Calculations on CsAu2Zn (R-3m) with r2SCAN yield a share of sunlight that a flat surface absorbs of 38 %, a plasmonic quality −ε1/ε2 at 555 nm of 1.91, a reflectance at 555 nm of 65 % and a contrast of the reflectance between polarisations at 555 nm of 65 points.
With r2SCAN+rVV10, we obtain for Nb2CS2 (R-3m) a share of sunlight that a flat surface absorbs of 60 %, a plasmonic quality −ε1/ε2 at 633 nm of 0.00 and a reflectance at 633 nm of 44 %.
Calculations on Mg3V2Al18 (Fd-3m) with r2SCAN yield a share of sunlight that a flat surface absorbs of 30 %, a plasmonic quality −ε1/ε2 at 555 nm of 0.13, a reflectance at 555 nm of 67 %, a transmittance of daylight through a film 10 nm thick of 9 %, a contrast of the reflectance between polarisations at 555 nm of 0 points and a ratio of the second-greatest to the greatest of the three principal plasma energies of 1.
With r2SCAN, we obtain for ScMg2Al (P4/mmm) a share of sunlight that a flat surface absorbs of 39 %, a plasmonic quality −ε1/ε2 at 350 nm of 0.16, a reflectance at 350 nm of 49 %, a transmittance of daylight through a film 10 nm thick of 27 %, a contrast of the reflectance between polarisations at 350 nm of 7 points and a ratio of the second-greatest to the greatest of the three principal plasma energies of 1.
With r2SCAN+rVV10, we obtain for Mg2Cu (Pnma) a share of sunlight that a flat surface absorbs of 17 %, a plasmonic quality −ε1/ε2 at 633 nm of 1.56, a reflectance at 633 nm of 81 %, a transmittance of daylight through a film 10 nm thick of 24 %, a contrast of the reflectance between polarisations at 633 nm of 9 points and a mean ε2 of the transitions between bands from 800 to 2500 nm of 49.6.
Calculations on BaCu4As2 (R-3m) with r2SCAN yield a share of sunlight that a flat surface absorbs of 57 %, a plasmonic quality −ε1/ε2 at 800 nm of 0.00, a reflectance at 800 nm of 45 %, a transmittance of daylight through a film 10 nm thick of 28 %, a contrast of the reflectance between polarisations at 800 nm of 5 points and a ratio of the second-greatest to the greatest of the three principal plasma energies of 1.
Calculations on LiGe (I41/amd) with r2SCAN yield a share of sunlight that a flat surface absorbs of 38 %, a plasmonic quality −ε1/ε2 at 633 nm of 0.00, a reflectance at 633 nm of 56 %, a transmittance of daylight through a film 10 nm thick of 17 %, a contrast of the reflectance between polarisations at 633 nm of 11 points and a ratio of the second-greatest to the greatest of the three principal plasma energies of 1.
With r2SCAN, we obtain for Sc2SnC MAX phase a share of sunlight that a flat surface absorbs of 47 %, a plasmonic quality −ε1/ε2 at 532 nm of 0.14, a reflectance at 532 nm of 53 %, a transmittance of daylight through a film 10 nm thick of 33 % and a contrast of the reflectance between polarisations at 532 nm of 23 points.
With r2SCAN+rVV10, we obtain for Zr2CH2 (P-3m1) a share of sunlight that a flat surface absorbs of 47 %, a plasmonic quality −ε1/ε2 at 1550 nm of 0.15, a reflectance at 1550 nm of 59 % and a contrast of the reflectance between polarisations at 1550 nm of 8 points.
Calculations on B2 ThTe with r2SCAN+rVV10 yield a share of sunlight that a flat surface absorbs of 50 %, a plasmonic quality −ε1/ε2 at 633 nm of 0.00, a reflectance at 633 nm of 37 %, a transmittance of daylight through a film 200 nm thick of 0.0 %, a contrast of the reflectance between polarisations at 633 nm of 0 points and a ratio of the second-greatest to the greatest of the three principal plasma energies of 1.
With r2SCAN+rVV10, we obtain for K2TlTe6 (I4/mmm) a share of sunlight that a flat surface absorbs of 32 %, a plasmonic quality −ε1/ε2 at 633 nm of 7.60, a reflectance at 633 nm of 70 %, a transmittance of daylight through a film 10 nm thick of 81 % and a contrast of the reflectance between polarisations at 633 nm of 77 points.
With r2SCAN, we obtain for C15 SrAl2 a share of sunlight that a flat surface absorbs of 35 %, a plasmonic quality −ε1/ε2 at 532 nm of 0.25, a reflectance at 532 nm of 52 %, a transmittance of daylight through a film 10 nm thick of 30 % and a contrast of the reflectance between polarisations at 532 nm of 0 points.
Calculations on Nb2Se (C2/m) with r2SCAN yield a share of sunlight that a flat surface absorbs of 43 %, a transmittance of daylight through a film 200 nm thick of 0.0 %, a reflectance at 633 nm of 53 %, a plasmonic quality −ε1/ε2 at 633 nm of 0.00 and a contrast of the reflectance between polarisations at 633 nm of 4 points.
Calculations on Sr2Pd6B (Fm-3m) with r2SCAN yield a share of sunlight that a flat surface absorbs of 49 %, a plasmonic quality −ε1/ε2 at 633 nm of 0.03, a reflectance at 633 nm of 51 %, a transmittance of daylight through a film 10 nm thick of 31 %, a contrast of the reflectance between polarisations at 633 nm of 0 points and a ratio of the second-greatest to the greatest of the three principal plasma energies of 1.
With r2SCAN+rVV10, we obtain for ThTe5 (Cmcm) a share of sunlight that a flat surface absorbs of 39 %, a plasmonic quality −ε1/ε2 at 633 nm of 0.77 and a reflectance at 633 nm of 62 %.
Calculations on Mg3Pt3SnGe2 (I-4m2) with r2SCAN yield a share of sunlight that a flat surface absorbs of 24 %, a plasmonic quality −ε1/ε2 at 633 nm of 2.65, a reflectance at 633 nm of 84 % and a transmittance of daylight through a film 10 nm thick of 58 %.
With r2SCAN, we obtain for NiGa (P6/mmm) a share of sunlight that a flat surface absorbs of 36 %, a plasmonic quality −ε1/ε2 at 555 nm of 0.50, a reflectance at 555 nm of 61 %, a transmittance of daylight through a film 10 nm thick of 29 %, a contrast of the reflectance between polarisations at 555 nm of 14 points and a ratio of the second-greatest to the greatest of the three principal plasma energies of 0.35.
Calculations on CaPtP (P-6m2) with r2SCAN+rVV10 yield a share of sunlight that a flat surface absorbs of 46 %, a plasmonic quality −ε1/ε2 at 633 nm of 0.99 and a reflectance at 633 nm of 59 %.
Calculations on Ga4Al6Sn (I4/mmm) with r2SCAN yield a share of sunlight that a flat surface absorbs of 8 %, a plasmonic quality −ε1/ε2 at 633 nm of 2.60, a reflectance at 633 nm of 91 %, a transmittance of daylight through a film 10 nm thick of 8 %, a contrast of the reflectance between polarisations at 633 nm of 1 points and a mean ε2 of the transitions between bands from 800 to 2500 nm of 103.7.
With r2SCAN, we obtain for ThCoIn5 (P4/mmm) a share of sunlight that a flat surface absorbs of 37 %, a plasmonic quality −ε1/ε2 at 250 nm of 0.26, a reflectance at 250 nm of 49 %, a transmittance of daylight through a film 10 nm thick of 16 %, a contrast of the reflectance between polarisations at 250 nm of 6 points and a ratio of the second-greatest to the greatest of the three principal plasma energies of 0.98.
Calculations on PtZn4Tl6S4 (P3m1) with r2SCAN yield a share of sunlight that a flat surface absorbs of 35 %, a transmittance of daylight through a film 200 nm thick of 0.0 %, a ratio of the second-greatest to the greatest of the three principal plasma energies of 1, a reflectance at 555 nm of 44 %, a plasmonic quality −ε1/ε2 at 555 nm of 0.19 and a contrast of the reflectance between polarisations at 555 nm of 2 points.
With r2SCAN, we obtain for ScCd3 (P63/mmc) a share of sunlight that a flat surface absorbs of 38 %, a plasmonic quality −ε1/ε2 at 633 nm of 0.36, a reflectance at 633 nm of 58 % and a share of daylight that a film 10 nm thick passes of 32 %.